Calculated properties

Y12Ta2WTcO28 (space group P2, monoclinic) was studied in r2SCAN, where its total magnetic moment equals 0.00 μB/formula unit.
Within r2SCAN+rVV10, LiVCl4 (space group C2/m, monoclinic) is found to have a net magnetic moment of 0.00 μB per formula unit.
Within r2SCAN, LaPt8 (space group I4/mmm, tetragonal) is found to have a total magnetic moment of 0.00 μB per formula unit.
Within PBEsol, Fe3IrN (space group Pm-3m, cubic) is found to have a net magnetic moment of 7.21 μB per formula unit.
Within r2SCAN, ZrAu3 (space group Pmmn, orthorhombic) is found to have a magnetic moment of 0.00 μB/formula unit.
Within r2SCAN, IrSb (space group P6_3/mmc, hexagonal) is found to have a magnetic moment of 0.00 μB per formula unit.
Within r2SCAN, HfNbGe (space group I4/mmm, tetragonal) is found to have a total spin moment per formula unit of 0.00 μB.
CrHfF6 (space group P-1, triclinic) was studied in r2SCAN+U (remark: the magnetic order is undecided), where its magnetic moment per formula unit equals 0.00 μB.
Ga4GeSiAs4 (space group Imm2, orthorhombic) was studied in r2SCAN+rVV10, where its net magnetic moment per formula unit equals 0.00 μB.
Y5Al2Te (space group I4/mcm, tetragonal) was studied in r2SCAN, where its magnetic moment per formula unit equals 3.0 μB.
Within r2SCAN, Zr9Co7In14 (space group Fm-3m, cubic) is found to have a magnetic moment of 2.68 μB/formula unit.
LaAcSb2 (space group R-3m, rhombohedral) was studied in r2SCAN, where its net moment per formula unit equals 0.00 μB.
Within HSE06, AgBiP2S6 (space group C2) is found to have a net magnetic moment of 0.00 μB/formula unit.
Within r2SCAN, Rb2PaF6 (space group P-31m, trigonal) (remark: the magnetic order is undecided) is found to have a total spin moment per formula unit of 1.00 μB.
Within PBEsol, NiBi2SnO6 (space group R3, rhombohedral) (remark: another spin order may be lower) is found to have a total magnetic moment of 2.0 μB per formula unit.
Within r2SCAN, briartite (Cu2FeGeS4) is found to have a net moment of 0.00 μB/formula unit.